NbZr2S3Te3 (Cm) | HSE06+D3(BJ) | unit-cell volume: 419.7 Å³ | number of formula units Z: 2
orthorhombic B2Ru | PBE | unit cell volume: 54.41 Å³ | number of formula units Z: 2
Te2V5 (I4/mmm) | r²SCAN+D3(BJ) | volume of the unit cell: 239.9 Å³ | number of atoms in the cell: 14 | volume per atom: 17.13 Å³
rock-salt InN (Fm-3m) | SevenNet-0 (machine-learned potential) | volume of the unit cell: 104.5 Å³ | number of atoms in the cell: 8 | volume per atom: 13.07 Å³
CuHfInPd (F-43m) | r2SCAN | unit cell volume (Z = 4): 268.8 Å³
YScTaNbO8 (P2) | SevenNet-0+D3(BJ) (machine-learned potential) | cell volume V: 148.1 Å³ | number of atoms in the cell: 12 | volume per atom: 12.35 Å³
Fe4GeP3Sr2 (Amm2) | MACE-MPA-0 (machine-learned potential) | unit-cell volume: 338.9 Å³ | number of formula units Z: 2
1T-Te2Ti | optB88-vdW | unit-cell volume (Z = 1): 85.21 Å³
AgCuF6 (R-3) | r2SCAN (remark: doubtful) | unit-cell volume (hexagonal axes): 299.3 Å³ | number of atoms in the cell: 24 | volume per atom: 12.47 Å³
simple cubic Bi (Pm-3m) | PBEsol | cell volume (1 atom): 33.45 Å³ | volume per atom: 33.45 Å³
C11H16O2 (P2_1) | r²SCAN+rVV10 | unit cell volume: 468.6 Å³ | number of formula units Z: 2
PdPt3Si4 (Pm) | r2SCAN | cell volume V: 120.0 Å³ | number of atoms in the cell: 8
SnTe (Pnma) | r²SCAN+rVV10 | unit-cell volume (8 atoms): 259.4 Å³
GeHfSiTa3 (C2) | r2SCAN | conventional cell volume (12 atoms): 202.6 Å³
CaMgYTaO6 (F-43m) | HSE06 | unit cell volume (Z = 4): 477.4 Å³
Mo3S8Sn (P-6m2) | GFN1-xTB (tight binding) (remark: doubtful: it relaxed to a cell whose proportions differ from the given one's by over 8%) | cell volume: 210.1 Å³ | number of atoms in the cell: 12 | volume per atom: 17.51 Å³